* Pt2NiPdGe2Si2 [Pm], 2 + 2 superlattice: DFT-PBEsol average distance between Ni and its 10 nearest neighbours 2.589 Å, average distance between Pd and its 10 nearest neighbours 2.665 Å
* rhombohedral CdPbSSe(11-20) [R3m, #160], 4.1 Å thick: DFT-PBEsol calculated electronic band gap 1.8 eV
* hexagonal close-packed Re, under biaxial strain of -3% in the (10-10) plane: EAM (force field) lowest zone-centre optic mode frequency (negative when imaginary) 127.1 1/cm
* orthorhombic Cu2ZnMn2Se4 [Fmm2, #42]: DFT-r2SCAN maximum altermagnetic spin splitting 0.28 eV, average AM spin splitting 0.046 eV, energy gain of the most stable altermagnetic configuration over the lowest non-altermagnetic one 5.9 meV per magnetic atom